When Ir₄ZnAl₃ (Pmmm) is calculated with r2SCAN meta-GGA, the colour CIELAB (L*) is 73, the colour CIELAB (a*) is 1, the colour CIELAB (b*) is 3 and the colour CIELAB (C*) is 3.
We ran r2SCAN meta-GGA on BaPt₂Sb₂ (P4/nmm) and found that its colour CIELAB (L*) is 74, its colour CIELAB (a*) is 3, its colour CIELAB (b*) is 10 and its colour CIELAB (C*) is 10.
When Ca₂Ag₁₂Al₅ (R3̄m) is calculated with r2SCAN meta-GGA, the colour CIELAB (L*) is 88, the colour CIELAB (a*) is 1, the colour CIELAB (b*) is 6 and the colour CIELAB (C*) is 6.
When Ba2CaIr (Immm) is calculated with r2SCAN+rVV10, the colour CIELAB (L*) is 69, the colour CIELAB (a*) is 5, the colour CIELAB (b*) is -3 and the colour CIELAB (C*) is 6.
We ran r2SCAN meta-GGA on Ca₃CuGe₃ (C2/m) and found that its colour CIELAB (L*) is 72, its colour CIELAB (a*) is -2, its colour CIELAB (b*) is -3 and its colour CIELAB (C*) is 4.
We ran r2SCAN meta-GGA on Sc₆PdAu₅ (Cmmm) and found that its colour CIELAB (L*) is 64, its colour CIELAB (a*) is 19, its colour CIELAB (b*) is 11 and its colour CIELAB (C*) is 22.
When LaCu₂Sn (P6₃/mmc) is calculated with r2SCAN meta-GGA, the colour CIELAB (L*) is 76, the colour CIELAB (a*) is -1, the colour CIELAB (b*) is 1 and the colour CIELAB (C*) is 2.
We ran r2SCAN meta-GGA on Sc₂SbSe (Pmmn) and found that its colour CIELAB (L*) is 67, its colour CIELAB (a*) is -1, its colour CIELAB (b*) is -2 and its colour CIELAB (C*) is 2.
When TiTa₄B₆ (Cmmm) is calculated with r2SCAN meta-GGA, the colour CIELAB (L*) is 77, the colour CIELAB (a*) is 2, the colour CIELAB (b*) is 6 and the colour CIELAB (C*) is 6.
When Sc₂Ni₆Al (P3̄m1) is calculated with r2SCAN meta-GGA, the colour CIELAB (L*) is 82, the colour CIELAB (a*) is 1, the colour CIELAB (b*) is 2 and the colour CIELAB (C*) is 2.
We ran r2SCAN meta-GGA on cubic Laves phase YbFe₂ and found that its colour CIELAB (L*) is 81, its colour CIELAB (a*) is -4, its colour CIELAB (b*) is 4 and its colour CIELAB (C*) is 5.
When Ti₃ZnO (Cmcm) is calculated with r2SCAN meta-GGA, the colour CIELAB (L*) is 78, the colour CIELAB (a*) is 0.00, the colour CIELAB (b*) is 2 and the colour CIELAB (C*) is 2.
When La₄YMg (P4/mmm) is calculated with r2SCAN meta-GGA, the colour CIELAB (L*) is 84, the colour CIELAB (a*) is 0.00, the colour CIELAB (b*) is -1 and the colour CIELAB (C*) is 1.
When VCoNiGa (I4̄m2) is calculated with r2SCAN meta-GGA, the colour CIELAB (L*) is 79, the colour CIELAB (a*) is 0.00, the colour CIELAB (b*) is 4 and the colour CIELAB (C*) is 4.
We ran r2SCAN meta-GGA on VCoRuAl (F4̄3m) and found that its colour CIELAB (L*) is 82, its colour CIELAB (a*) is -4, its colour CIELAB (b*) is -1 and its colour CIELAB (C*) is 5.
When Zn7Ga6 (R-3m) is calculated with r2SCAN meta-GGA, the colour CIELAB (L*) is 95, the colour CIELAB (a*) is 0.00, the colour CIELAB (b*) is 1 and the colour CIELAB (C*) is 1.
We ran r2SCAN meta-GGA on Ni₂PtGa (P4/mmm) and found that its colour CIELAB (L*) is 85, its colour CIELAB (a*) is 0.00, its colour CIELAB (b*) is 3 and its colour CIELAB (C*) is 3.
We ran r2SCAN meta-GGA on MgZr₂Mn (P4/mmm) and found that its colour CIELAB (L*) is 80, its colour CIELAB (a*) is 1, its colour CIELAB (b*) is 0.00 and its colour CIELAB (C*) is 1.
We ran r2SCAN meta-GGA on Mg₄Zn₂In₅ (P2/m) and found that its colour CIELAB (L*) is 94, its colour CIELAB (a*) is 1, its colour CIELAB (b*) is 3 and its colour CIELAB (C*) is 3.
When Mg₂CoAuN (P4/mmm) is calculated with r2SCAN meta-GGA, the colour CIELAB (L*) is 82, the colour CIELAB (a*) is -1, the colour CIELAB (b*) is 3 and the colour CIELAB (C*) is 3.
When MoCo₂Pt (I4̄m2) is calculated with r2SCAN meta-GGA, the colour CIELAB (L*) is 83, the colour CIELAB (a*) is -2, the colour CIELAB (b*) is -3 and the colour CIELAB (C*) is 3.
We ran r2SCAN meta-GGA on Sr2Pt4Sb3As (P-4m2) and found that its colour CIELAB (L*) is 76, its colour CIELAB (a*) is -2, its colour CIELAB (b*) is 16 and its colour CIELAB (C*) is 16.
When CaCuZn (Pmma) is calculated with r2SCAN meta-GGA, the colour CIELAB (L*) is 85, the colour CIELAB (a*) is -1, the colour CIELAB (b*) is 2 and the colour CIELAB (C*) is 2.
We ran r2SCAN meta-GGA on Co₂NbSn (Fm3̄m) and found that its colour CIELAB (L*) is 81, its colour CIELAB (a*) is -4, its colour CIELAB (b*) is 1 and its colour CIELAB (C*) is 4.
We ran r2SCAN meta-GGA on Zr₄NS (I4₁md) and found that its colour CIELAB (L*) is 77, its colour CIELAB (a*) is -1, its colour CIELAB (b*) is 2 and its colour CIELAB (C*) is 2.
When La₂Au₂Si₃ (Cmcm) is calculated with r2SCAN meta-GGA, the colour CIELAB (L*) is 77, the colour CIELAB (a*) is 1, the colour CIELAB (b*) is 0.00 and the colour CIELAB (C*) is 1.
We ran r2SCAN meta-GGA on MgHfZn₁₁ (C2/m) and found that its colour CIELAB (L*) is 84, its colour CIELAB (a*) is -2, its colour CIELAB (b*) is -2 and its colour CIELAB (C*) is 3.
We ran r2SCAN meta-GGA on Sc₂ZrCu (P4/mmm) and found that its colour CIELAB (L*) is 79, its colour CIELAB (a*) is -3, its colour CIELAB (b*) is 3 and its colour CIELAB (C*) is 4.
We ran r2SCAN meta-GGA on Ca₃YAl₈ (R3m) and found that its colour CIELAB (L*) is 80, its colour CIELAB (a*) is -3, its colour CIELAB (b*) is -4 and its colour CIELAB (C*) is 5.
We ran r2SCAN meta-GGA on Ca₈IrGa₂ (C2/m) and found that its colour CIELAB (L*) is 78, its colour CIELAB (a*) is 0.00, its colour CIELAB (b*) is 2 and its colour CIELAB (C*) is 2.
We ran r2SCAN meta-GGA on TiNi₉Al₂ (P4/mmm) and found that its colour CIELAB (L*) is 85, its colour CIELAB (a*) is 1, its colour CIELAB (b*) is 3 and its colour CIELAB (C*) is 3.
We ran r2SCAN+rVV10 on BaCuAl (P4/nmm) and found that its colour CIELAB (L*) is 78, its colour CIELAB (a*) is 6, its colour CIELAB (b*) is 5 and its colour CIELAB (C*) is 8.